Calculated properties

[r²SCAN] ErAgW2O8 (C2/m), temp. 600 K: lattice thermal conductivity (a) = 1.1 W/(m K), lattice thermal conductivity (b) = 1.1 W/(m K), lattice thermal conductivity (c) = 1.1 W/(m K)
[r2SCAN+rVV10 with HSE06 band edges] RbYS2 (R-3m), substitutional magnesium impurity at the yttrium site: zero phonon line (electron capture at charge 0) = 2.59 eV, relaxation energy (electron capture at charge 0) = 0.82 eV, mean phonon energy (electron capture at charge 0) = 27 meV, lower bound on the Huang Rhys factor (electron capture at charge 0) = 30.7, classical barrier to nonradiative capture (electron capture at charge 0) = 0.95 eV, emission peak if radiative (electron capture at charge 0) = 1.77 eV